{"formula": "trigonal Zn₆SeTe₅", "sg": "P3m1, no. 156", "xc": "Stillinger-Weber (force field)", "unit cell volume [Å³]": 328.6, "number of atoms in the cell": 12, "volume per atom [Å³]": 27.38}
{"formula": "marcasite-type FeSe₂", "sg": "Pnnm, no. 58", "xc": "r2SCAN", "conventional cell volume (6 atoms) [Å³]": 98.99}